First-principles data

[PBE+D3(BJ)] β-bismuth monoiodide: unit cell volume (Z = 8) = 631.1 Å³
[MACE-MPA-0 (machine-learned potential)] Pb3S2Se in I4/mmm: unit cell volume = 339.6 Å³, number of atoms in the cell = 12
[DFT (PBEsol)] BaSrTlTaO6 in No. 216: unit cell volume (40 atoms) = 581.3 Å³
[r2SCAN meta-GGA] Mg3NbIr4 in No. 65: unit cell volume = 241.7 Å³, number of atoms in the cell = 16, volume per atom = 15.11 Å³
[r2SCAN meta-GGA] Sc6In3P2N in No. 12: unit cell volume = 488.5 Å³, number of atoms in the cell = 24, volume per atom = 20.35 Å³
[B3LYP] PNbO4 in Cmcm: unit cell volume = 410.0 Å³, number of formula units Z = 4
[DFT (PBEsol)] CsRb3P2Cl10 in No. 25: unit cell volume = 486.7 Å³, number of formula units Z = 1, volume per atom = 30.42 Å³
[r2SCAN meta-GGA] Ti2TaSi2 in P4/mbm: unit cell volume = 152.0 Å³, number of atoms in the cell = 10, volume per atom = 15.20 Å³
[r2SCAN meta-GGA] HfTi2C in No. 65: unit cell volume (Z = 2) = 124.9 Å³
[r²SCAN+rVV10] Eu2(PO4)Cl in No. 160: unit cell volume (hexagonal axes) = 374.4 Å³, number of atoms in the cell = 24
[r²SCAN+D4] GaAsCl8 in F-43m: unit cell volume = 1165 Å³, number of formula units Z = 4
[r²SCAN+SOC] InCuHgSiS4 in I-4: unit cell volume (Z = 2) = 345.7 Å³
[r2SCAN meta-GGA] MgBeSiO(BO3)2 in No. 146: unit cell volume (hexagonal axes, Z = 3) = 385.9 Å³
[DFT (PBEsol)] Mg3Cd5O8 in Pm: unit cell volume = 231.9 Å³, number of formula units Z = 1
[r²SCAN+rVV10] Y4GaTe2S in P2/m: unit cell volume (Z = 1) = 209.7 Å³
[DFT (PBE)] Na2TeO3 in Pma2: unit cell volume (12 atoms) = 199.7 Å³, volume per atom = 16.64 Å³